DFT results

1. Nb3AsTe3 [P63/m]: r2SCAN meta-GGA electron phonon coupling lambda 0.29, three lowest branches share of lambda 12 %, superconducting temperature 0.00 K, superconducting temperature anisotropic 0.00 K, Sommerfeld coefficient with phonon enhancement 6.9 mJ/(K² mol of formula units), states of both spins at Fermi level 0.33 per eV per atom
2. K2HfBr5Cl [I4mm]: r²SCAN+rVV10 shifted to the HSE06 gap refractive index at 589 nm (across c) 1.92, refractive index at 589 nm (along c) 1.90